DFT results

When the (001) surface of Bi4Ru2O11 [P-1] (ending in half a plane of O over O) is calculated with DFT (r2SCAN), the surface energy σ is 0.50 J m⁻². We ran DFT (r2SCAN) on Cr3Si-type PtTi3 (pressurized to 3 GPa) and found that its softest optical mode frequency at q = 0 (negative if unstable) is 119.5 cm^-1. We ran DFT (r2SCAN) on the strontium nickel aluminum silicide SrNiAlSi2 [I-4m2] and found that its spectral position of the reflectivity minimum is 460 nm and its minimum reflectance of the dip is 42 %. When the Pt-Cu-Ga compound Pt6CuGa [P4/mmm] is calculated with DFT (r2SCAN), the density of electronic states at ε_F is 0.98 per eV per atom. We ran DFT (r2SCAN) on the Sc-Pd-Cu-In compound Sc3PdCu2In3 [P-62m] and found that its Sc 3d orbital occupancy per atom is 1.8, its E_F-referenced center of mass of the occupied Sc 3d partial DOS is -1.75 eV, its Pd 4d orbital occupancy per atom is 9.3, its E_F-referenced center of mass of the occupied Pd 4d partial DOS is -3.53 eV, its Cu 3d orbital occupancy per atom is 9.7 and its E_F-referenced center of mass of the occupied Cu 3d partial DOS is -3.27 eV. We ran DFT (r2SCAN) on the cadmium gallium oxide CdGa10O16 [R3m] and found that its ΔH_f is -2.00 eV per atom. We ran r2SCAN+U on CoCr2Fe3O24P6 [R3] and found that its Pugh's ductility index (B/G) is 2.59, its longitudinal sound velocity v_L is 8.20 km/s, its speed of sound (transverse waves) is 4.14 km/s, its v_m is 4.64 km/s, its Debye temp. is 609 K and its κ_min is 1.8 W/m·K. When the barium silver germanide Ba4AgGe [C2/c] is calculated with DFT (r2SCAN), the intraband plasma frequency is 1.52 eV, the √⟨v_F²⟩ is 2.40 ×10⁵ m/s, the ρ_0 × λ is 55.8 ×10⁻¹⁶ Ω m², the smallest intraband plasma frequency is 0.91 eV, the largest principal plasma frequency is 1.97 eV and the best-axis ρλ is 36.4 ×10⁻¹⁶ Ω m².